First-principles data

formula  space group  functional  ratio of the lowest phonon gap's upper edge to its lower (1 if there is no gap) by PBEsol  zero-point energy by PBEsol [meV per atom]  vibrational entropy at 298 K by PBEsol [J/(mol K)]
Zr3C2  Fddd, no. 70  PBEsol, harmonic  1.71  62.3  98.5